KLaHf<sub>2</sub>O<sub>6</sub> (space group Amm2, No. 38), initial symmetry: Cm (No. 8) / MACE-MPA-0 (machine-learned potential) / relative total energy (Amm2 phase taken as zero) 0.00 meV per atom